r2SCAN+rVV10 with HSE06 band edges run on cubic Ge(100) on cubic KMgF3(100) finished: VBO (Ge relative to KMgF3) = 5.56 eV, CBO (Ge relative to KMgF3) = -3.57 eV
r2SCAN+rVV10 with HSE06 band edges run on orthorhombic BaTiO3(010) on cubic Ge(110), lattice match 2 finished: VBO (BaTiO3 relative to Ge) = -3.58 eV, CBO (BaTiO3 relative to Ge) = -0.737 eV [measured: the interface of Ge with BaTiO3: conduction band offset = 0.1 eV (in size, approximate; epitaxial a-axis film on Ge with half-monolayer Sr template)]
r2SCAN+rVV10 with HSE06 band edges run on tetragonal AlGaAs2(100) [zincblende (110)] on cubic GaP(110) (remark: not checked against measurements) finished: VBO (AlGaAs2 relative to GaP) = 0.31 eV, CBO (AlGaAs2 relative to GaP) = -0.15 eV
r2SCAN+rVV10 with HSE06 band edges run on cubic Rb2Se(111) on hexagonal WSe2(0001) finished: VBO (Rb2Se relative to WSe2) = 0.639 eV, CBO (Rb2Se relative to WSe2) = 1.85 eV
r2SCAN+rVV10 with HSE06 band edges run on cubic CdSe(110) on orthorhombic PbO(100) finished: VBO (CdSe relative to PbO) = -0.46 eV, CBO (CdSe relative to PbO) = -1.97 eV
r2SCAN+rVV10 with HSE06 band edges run on tetragonal CuGaS2(101) on trigonal SnS2(0001) finished: VBO (CuGaS2 relative to SnS2) = 1.41 eV, CBO (CuGaS2 relative to SnS2) = 1.31 eV
r2SCAN+rVV10 with HSE06 band edges run on cubic CuI(110) on chalcopyrite CuAlTe2(110) (remark: not checked against measurements) finished: VBO (CuI relative to CuAlTe2) = -0.38 eV, CBO (CuI relative to CuAlTe2) = 0.07 eV
r2SCAN+rVV10 with HSE06 band edges run on monoclinic ZrSe3(001) on orthorhombic GeS(001) finished: VBO (ZrSe3 relative to GeS) = -0.601 eV, CBO (ZrSe3 relative to GeS) = -1.34 eV
r2SCAN+rVV10 with HSE06 band edges run on tetragonal GeO2(100) on monoclinic Zn2V2O7(110) finished: VBO (GeO2 relative to Zn2V2O7) = -0.929 eV, CBO (GeO2 relative to Zn2V2O7) = -0.631 eV
r2SCAN+rVV10 with HSE06 band edges run on tetragonal CuGaSe2(103) on trigonal BaMg2P2(10-11) finished: VBO (CuGaSe2 relative to BaMg2P2) = -0.87 eV, CBO (CuGaSe2 relative to BaMg2P2) = -1.26 eV
r2SCAN+rVV10 with HSE06 band edges run on cubic La2O3(110) on cubic BP(110) finished: VBO (La2O3 relative to BP) = -1.09 eV, CBO (La2O3 relative to BP) = 1.87 eV
DFT-HSE06 run on tetragonal Si3Ge(112) [diamond structure (110)] on tetragonal AlGaAs2(100) [zincblende (110)], lattice match 2 (remark: not checked against measurements) finished: VBO (Si3Ge relative to AlGaAs2) = 0.39 eV, CBO (Si3Ge relative to AlGaAs2) = -0.54 eV
r2SCAN+rVV10 with HSE06 band edges run on Pnma CaTiO3(010) on I-42d ZnSnP2(100) finished: VBO (CaTiO3 relative to ZnSnP2) = -2.44 eV, CBO (CaTiO3 relative to ZnSnP2) = -0.23 eV
r2SCAN+rVV10 with HSE06 band edges run on orthorhombic BaZnF4(010) on cubic BaSnO3(110) finished: VBO (BaZnF4 relative to BaSnO3) = -2.28 eV, CBO (BaZnF4 relative to BaSnO3) = 2.30 eV
r2SCAN+rVV10 with HSE06 band edges run on half-Heusler LiAlGe(110) on cubic Ge(110) finished: VBO (LiAlGe relative to Ge) = 0.167 eV, CBO (LiAlGe relative to Ge) = -0.179 eV
r2SCAN+rVV10 with HSE06 band edges run on orthorhombic Sb2S3(101) on monoclinic Cu2GeS3(010) finished: VBO (Sb2S3 relative to Cu2GeS3) = -1.02 eV, CBO (Sb2S3 relative to Cu2GeS3) = -0.46 eV
r2SCAN+rVV10 with HSE06 band edges run on F-43m ZnS(110) on P2/c GdTaO4(010) (remark: 4f levels left out) finished: VBO (ZnS relative to GdTaO4) = 2.36 eV, CBO (ZnS relative to GdTaO4) = 0.158 eV
r2SCAN+rVV10 with HSE06 band edges run on cubic SiGe(110) on tetragonal ZnCN2(110) finished: VBO (SiGe relative to ZnCN2) = 1.94 eV, CBO (SiGe relative to ZnCN2) = -1.97 eV
r2SCAN+rVV10 with HSE06 band edges run on Fd-3m C(110) on P-3m1 SrZn2P2(0001) finished: VBO (C relative to SrZn2P2) = -0.70 eV, CBO (C relative to SrZn2P2) = 3.16 eV
r2SCAN+rVV10 with HSE06 band edges run on rhombohedral RbDyO2(10-14) on tetragonal CuInSe2(101) (remark: 4f levels left out) finished: VBO (RbDyO2 relative to CuInSe2) = -1.30 eV, CBO (RbDyO2 relative to CuInSe2) = 3.00 eV
r2SCAN+rVV10 with HSE06 band edges run on tetragonal CaMoO4(001) on cubic ZnS(100) finished: VBO (CaMoO4 relative to ZnS) = -2.83 eV, CBO (CaMoO4 relative to ZnS) = -1.41 eV
DFT-HSE06 run on cubic GaP(110) on tetragonal Ga2AsP(112) [zincblende (110)], lattice match 2 (remark: not checked against measurements) finished: VBO (GaP relative to Ga2AsP) = -0.37 eV, CBO (GaP relative to Ga2AsP) = 0.09 eV
r2SCAN+rVV10 with HSE06 band edges run on rhombohedral AgScO2(01-12) on tetragonal SnO2(110) finished: VBO (AgScO2 relative to SnO2) = 0.96 eV, CBO (AgScO2 relative to SnO2) = 1.63 eV
DFT-HSE06 run on cubic GaP(110) on cubic AlAs(110) finished: VBO (GaP relative to AlAs) = -0.07 eV
r2SCAN+rVV10 with dielectric-dependent hybrid r2SCAN band edges run on tetragonal CdSnP2(101) on tetragonal ZnSnP2(101), lattice match 3 (remark: not checked against measurements) finished: VBO (CdSnP2 relative to ZnSnP2) = -0.03 eV, CBO (CdSnP2 relative to ZnSnP2) = -0.52 eV
r2SCAN+rVV10 with HSE06 band edges run on cubic Tl2PtCl6(110) on cubic GaAs(110) finished: VBO (Tl2PtCl6 relative to GaAs) = -1.72 eV, CBO (Tl2PtCl6 relative to GaAs) = -0.467 eV
r2SCAN+rVV10 with HSE06 band edges run on P63mc ZnS(10-10) [4H polytype] on Cmc21 K2Se3(110) finished: VBO (ZnS relative to K2Se3) = -1.15 eV, CBO (ZnS relative to K2Se3) = 0.81 eV
r2SCAN+rVV10 with HSE06 band edges run on spinel Co3O4(100) on orthorhombic K2PtS2(011) finished: VBO (Co3O4 relative to K2PtS2) = -1.23 eV, CBO (Co3O4 relative to K2PtS2) = -0.43 eV
r2SCAN+rVV10 with HSE06 band edges run on Cmc21 Si2N2O(100) on I41/amd BaCu2O2(100) finished: VBO (Si2N2O relative to BaCu2O2) = -3.24 eV, CBO (Si2N2O relative to BaCu2O2) = 0.827 eV
r2SCAN+rVV10 with HSE06 band edges run on P-4m2 Si3Ge(112) [diamond structure (110)] on F-43m BeTe(110) (remark: not checked against measurements) finished: VBO (Si3Ge relative to BeTe) = 0.57 eV, CBO (Si3Ge relative to BeTe) = -0.99 eV
r2SCAN+rVV10 with HSE06 band edges run on tetragonal ZrO2(001) on tetragonal AgYTe2(001) finished: VBO (ZrO2 relative to AgYTe2) = -3.98 eV, CBO (ZrO2 relative to AgYTe2) = 0.28 eV
r2SCAN+rVV10 with HSE06 band edges run on P212121 BeO2H2(001) on Cmce Ba2PdF6(100) finished: VBO (BeO2H2 relative to Ba2PdF6) = -0.768 eV, CBO (BeO2H2 relative to Ba2PdF6) = 2.81 eV